Within DFT-PBEsol, Sn3Si [P-6m2] is found to have a unit cell volume of 244.5 Å³ and a number of formula units Z of 2.

CaCu2Si2 [#139] was studied in DFT (r2SCAN), where its unit cell volume equals 160.2 Å³ and its number of formula units Z equals 2.

BaVMnP2 [#119] was studied in DFT-PBEsol (remark: doubtful), where its conventional cell volume equals 185.9 Å³ and its number of atoms in the cell equals 10.

Within r2SCAN+rVV10, Cs2SiAs2 [#72] is found to have a unit-cell volume of 699.4 Å³ and a number of formula units Z of 4.